Cd2HgSSe2 (P-3m1)
functional: r²SCAN+rVV10
cell volume V (6 atoms): 132.7 Å³

CuCrO2 (C2/m)
functional: DFT-PBEsol
cell volume V (Z = 2): 83.76 Å³

WMoGe4 (Cmmm)
functional: PET-OMAD-S (machine-learned potential)
cell volume V: 178.2 Å³
number of formula units Z: 2
volume per atom: 14.85 Å³

AlB4As5 (Imm2)
functional: DFT-PBEsol
cell volume V (20 atoms): 305.2 Å³

Zr2TiSe6 (P-31m)
functional: HSE06+D3
cell volume V (9 atoms): 222.4 Å³

KCuZrSe3 (Cmcm)
functional: DFT-PBEsol
cell volume V (24 atoms): 563.3 Å³
volume per atom: 23.47 Å³

SrBe(CN2)2 (Pnma)
functional: r²SCAN+rVV10
cell volume V (32 atoms): 404.8 Å³
volume per atom: 12.65 Å³

fcc Pd
functional: DFT (LDA)
cell volume V (4 atoms): 56.61 Å³
volume per atom: 14.15 Å³

Ba2SnGe (P2_1/m)
functional: DFT (r2SCAN)
cell volume V (8 atoms): 292.5 Å³

ScGa24Al7N32 (P1)
functional: r²SCANh
cell volume V (64 atoms): 714.2 Å³
volume per atom: 11.16 Å³

cubic BAs (F-43m)
functional: DFT (r2SCAN)
cell volume V (8 atoms): 109.6 Å³
volume per atom: 13.70 Å³

Pd5AgBi2 (I4/mmm)
functional: DFT (r2SCAN)
cell volume V: 289.3 Å³
number of formula units Z: 2
volume per atom: 18.08 Å³